Simulation summary

r²SCAN+U+rVV10 gives Fe2SnBr6Cl2 (space group P-3) a cell volume per atom of 34 Å^3/atom. r²SCAN+rVV10 predicts that Sb$_{4}$Te$_{2}$Se (space group R-3m, no. 166) has a cell volume per atom of 31 Å^3/atom. DFT (r2SCAN) predicts that CeCr$_{2}$IO$_{8}$ (space group Cmmm, no. 65) has a cell volume per atom of 12 Å^3/atom. hybrid DFT (HSE06) predicts that HfAuGa (space group F-43m) has a cell volume per atom of 20 Å^3/atom. DFT (r2SCAN) gives Mg$_{2}$UO$_{2}$(PO$_{4}$)$_{2}$ (space group C2/m, no. 12) a cell volume per atom of 13 Å^3/atom. hybrid DFT (HSE06) predicts that La$_{2}$O (space group P6$_{3}$mc, no. 186) has a cell volume per atom of 26 Å^3/atom. DFT (PBEsol) gives Sr$_{3}$WO$_{6}$ (tristrontium tungstate) (space group Fm-3m, no. 225) (pressurized to 3 GPa) a cell volume per atom of 15 Å^3/atom. DFT (r2SCAN) predicts that FeNi$_{14}$Al (space group Amm2, no. 38) has a cell volume per atom of 11 Å^3/atom. DFT (PBEsol) gives CuSbTeSe (space group R3m, no. 160) a cell volume per atom of 26 Å^3/atom. SOGGA gives V$_{2}$WMoSi$_{4}$ (space group Pmm2, no. 25) a cell volume per atom of 14 Å^3/atom. WC gives Rb$_{2}$KTeH (space group P4/mmm, no. 123) (uniaxial [100] strain of +1%) a cell volume per atom of 33 Å^3/atom. r²SCAN+rVV10 gives LiInGaCl$_{5}$ (space group C2/c, no. 15) a cell volume per atom of 26 Å^3/atom.